DFT results

GGA-PBEsol gives indium (R-3m, rhombohedral) a conventional cell volume (hexagonal axes, 36 atoms) of 1157 Å³ and a volume per atom of 32.15 Å³.